First-principles data

At the r2SCAN+rVV10 level, AgAlSiSe₄ [I-4] shows a density ρ of 4.55 g/cm³, a signed distance to the hull of all other phases (positive above) of 6 meV per atom and an atomisation energy per atom of 3.84 eV per atom.

At the r2SCAN+rVV10 level, Ti₅Si₄(100) (P4₁2₁2) on top of CuNbO₃(110) (C2/m) shows a smallest cross-interface atomic separation of 1.92 angstrom and an interface dipole of -0.95 eV.

According to r2SCAN+rVV10, AgAuBr2Cl2 [C2/c] has a layer thickness between outermost atomic planes of 3.30 angstrom, an interlayer spacing in the crystal of 5.70 angstrom and a shortest distance between atoms in adjacent layers of 3.43 angstrom.

At the PBEsol level, Ti₂MnIr₂PdAl₂ [P-4m2] ((001)-plane biaxial strain: +0.8%) shows a mean density of states in a window of roughly ±0.2 eV centred on EF of 0.342 states/eV per atom and a mean in-plane normal stress in the tension-positive convention of 1.715 GPa.

According to r²SCAN, Ti₈C₅ [R-3m] has a ΔHf of -0.81 eV per atom.

According to HSE06, substitutional Al on the Zr site in a-ZrO (atomic ratio Zr:O = 33.3:66.7) (site-to-site average) (remark: this method failed its lab check; a learned potential made the glass) has a transition level ε(0/1-) measured from the VBM of 1.09 eV and a transition level ε(0/1-) measured down from the CBM of 4.12 eV.

At the r²SCAN level, Sr4CuAu3 [Pmm2] shows a reflectance at a wavelength of 450 nm of 41 %, a reflectance at a wavelength of 550 nm of 48 %, a reflectance at a wavelength of 633 nm of 55 % and a reflectance at a wavelength of 650 nm of 55 %.

At the r²SCAN level, Sr3Ni4Ir2As6 [Immm] shows a calculated band-gap energy (incl. SOC) of 0.00 eV.

At the r²SCAN level, Y₃FeSi₃ [C2/m] shows a N(EF) of 0.49 per eV per atom.

At the PBEsol level, TiNiGe half-Heusler (uniaxially strained by +2.4% along [111], zero transverse strain) shows a hole eff. mass (directional harmonic avg.) of 0.868 m0, an energy relative to the unstrained structure of 7.080 meV per atom and a uniaxial stress σ (positive in tension) of 6.555 GPa.

According to HSE06, Ba₂GeSe₄ [P2₁/m] has a calculated bandgap of 2.35 eV.

At the PBEsol level, RaCd₂Sb₂ [P-3m1] shows a lowest Γ-point phonon frequency excluding acoustic modes (imaginary reported as negative) of 37.17 cm⁻¹.

At the r2SCAN+rVV10 level, the NbS₂–ML WS₂ interface shows an unrelaxed work of separation W_sep of 0.310 J/m2, an interfacial spacing of 3.28 angstrom, a work function Φ of the contact of 6.293 eV and a vacuum level change (sheet-covered minus bare surface) of -0.493 eV.

According to LAK, Co₄AlSi₃Ge₄ [I-42m] (remark: doubtful: it includes the strain energy of another functional's geometry) has a ΔE_mix vs. P4/nmm CoSiGe and P4/nmm CoAlGe of -9.508 meV per atom.

At the HSE06+SOC level, CuScS₂ [P3m1] shows an a-axis electrical conductivity per relaxation time σ/τ of the undoped material at 900 K of 0.00013 ×10¹⁸ per Ω m s and an intrinsic c-axis conductivity normalised by the relaxation time τ at 900 K of 0.00012 ×10¹⁸ per Ω m s.

At the HSE06 level, a (30-1) slab of ordered MgTe₀.₅Se₀.₅ [Cm] (outermost layer Mg, subsurface Mg₂Te₂Se₂, from the bulk band edges) shows an E_vac − E_VBM of 6.28 eV.

According to r²SCAN, Y₂Rh₅Ga₄ [Fmmm] has a calculated bandgap of 0.00 eV.

According to HSE06+SOC, p-type carriers in Cu₃TaTeSe₂S [Cm] has a thermopower at room temperature for a doping level of 1e+18 cm⁻³ of 411 μV/K, a thermopower at room temperature for a doping level of 1e+19 cm⁻³ of 220 μV/K, a thermopower at room temperature for a doping level of 1e+20 cm⁻³ of 78 μV/K and a thermopower at room temperature for a doping level of 1e+21 cm⁻³ of 46 μV/K.

At the mTASK level, ScAlB₂N₄ [Pm] shows a hole eff. mass (directional harmonic avg.) of 1.304 m0.

At the HSE06+D3 level, InSe [R-3m] shows an average volume per atom of 30.2 Å^3/atom.

At the r2SCAN+rVV10 level, CdZn₂BAs₄ [I-42m] shows a shear modulus μ of 10 GPa and a Young modulus of 30 GPa.

According to HSE06, KMgVO₄ [R-3] has a calculated bandgap of 5.44 eV.

According to r²SCAN, RbAgPdF₅ [Imma] has a shortest Pd–F distance of 1.95 angstrom, a shortest Ag–F distance of 2.12 angstrom and a shortest Rb–F distance of 2.90 angstrom.

According to r2SCAN+rVV10, Na2Ce2US6 [C2/m] has a hole effective mass along [010] of 26 m0 and a m*h,a of 34 m0.